We ran HSE on CaIrAl₄Si₂ in P4/mmm and found that its DOS within ~0.2 eV of E_F is 0.139 states/eV per atom.

When Nb₂Cr₃Al in R3̄m is calculated with r²SCAN, the interband ε_2 at 3 eV is 22 and the interband ε_2 at 5 eV is 11.